Calculated properties

| crystal | space group | functional | C11 [GPa] | C12 [GPa] | C13 [GPa] | C33 [GPa] | C44 [GPa] | C66 [GPa] |
|---|---|---|---|---|---|---|---|---|
| Pd3Pt12Ga intermetallic | #123 | r²SCAN | 301 | 220 | 218 | 311 | 75.4 | 83.5 |